[r²SCAN] palladium metaarsenate (Pmna, #53): unit cell volume (18 atoms) = 268.9 Å³, volume per atom = 14.94 Å³
[GGA-PBEsol] WCrO6 (Pmm2, #25) (remark: doubtful): cell volume (Z = 1) = 106.5 Å³
[r²SCAN] Ta10FeCo (I4/mmm, #139): conventional cell volume = 406.0 Å³, number of formula units Z = 2, volume per atom = 16.91 Å³
[r²SCAN] Tb5NiS4 (C2/m): volume of the unit cell (Z = 2) = 431.6 Å³, volume per atom = 21.58 Å³
[r²SCAN] LiCdSn4 (P4/mmm, #123): unit-cell volume = 295.4 Å³, number of formula units Z = 2
[PET-OMat-S (machine-learned potential)] CuFeSb (P4/nmm, #129): unit cell volume (6 atoms) = 95.90 Å³
[GGA-PBEsol] Al3In3S7 (Pm, #6): cell volume = 543.5 Å³, number of formula units Z = 2, volume per atom = 20.90 Å³
[r²SCAN] Mg2Sc2Te5 (P-1, #2): volume of the unit cell (Z = 2) = 520.9 Å³, volume per atom = 28.94 Å³
[PET-OMat-S (machine-learned potential)] LaFeSi (P4/nmm, #129): conventional cell volume = 121.5 Å³, number of atoms in the cell = 6
[GGA-PBEsol] ordered Ge0.25Si0.75 (Fmm2, #42): unit cell volume (16 atoms) = 348.7 Å³
[r²SCAN] GdAgCuI5 (P2_1, #4): unit cell volume = 590.9 Å³, number of atoms in the cell = 16
[PET-MAD-S 1.6 (machine-learned potential)] BeSiN2 (P-6m2): volume of the conventional unit cell = 38.30 Å³, number of atoms in the cell = 4